First-principles data

Task: estimate the r2SCAN result for TiFe4Al3 [P4/mmm].
Answer: cell volume V 98.56 Å³ and number of formula units Z 1

Q: What does PBEsol give for LaAg4In [F-43m]?
A: The cell volume V (24 atoms) is 489.4 Å³.

Task: estimate the PBE result for TaMo [Cmmm].
Answer: cell volume V (Z = 2) 67.60 Å³

Q: What does PBE+U give for NaMnGe3O8 [P-1]?
A: The cell volume V is 377.3 Å³ and the number of formula units Z is 2.

Task: estimate the r2SCAN result for TbS2 [P21/c].
Answer: cell volume V 243.6 Å³, number of atoms in the cell 12 and volume per atom 20.30 Å³

Q: What does r2SCAN give for NbPt12Zn3 [P4/mmm]?
A: The cell volume V is 239.8 Å³ and the number of formula units Z is 1.

Task: estimate the r²SCAN+U+rVV10 result for LuCu6O8 [Fm-3m].
Answer: cell volume V 775.8 Å³ and number of formula units Z 4

Q: What does rev-vdW-DF2 give for ordered Ga0.875Al0.125Te0.25Se0.75 [P3m1]?
A: The cell volume V (16 atoms) is 421.5 Å³ and the volume per atom is 26.34 Å³.

Q: What does r2SCAN give for La2MgCd [P4/mmm]?
A: The cell volume V is 123.4 Å³ and the number of formula units Z is 1.

Q: What does PBE give for Pb3ZrTi2O9 [Pmm2]?
A: The cell volume V (Z = 1) is 215.3 Å³.

Task: estimate the PBEsol result for HfZr4Au [P4/mmm].
Answer: cell volume V (Z = 1) 126.8 Å³ and volume per atom 21.13 Å³

Q: What does MACE-MPA-0 (machine-learned potential) give for ordered Sn0.5Si0.5O2 [P21]?
A: The cell volume V (12 atoms) is 225.0 Å³ and the volume per atom is 18.75 Å³.

Task: estimate the r2SCAN result for Y2NiAl [P4/mmm].
Answer: cell volume V 85.53 Å³ and number of atoms in the cell 4

Q: What does r2SCAN give for Cu2GeSe3 [Cm]?
A: The cell volume V (Z = 6) is 784.1 Å³ and the volume per atom is 21.78 Å³.

Q: What does r2SCAN give for ScHfAs2 [R-3m]?
A: The cell volume V (hexagonal axes, 12 atoms) is 240.0 Å³.

Q: What does PBEsol give for Mo3Rh [Pm-3n]?
A: The cell volume V (Z = 2) is 119.8 Å³ and the volume per atom is 14.97 Å³.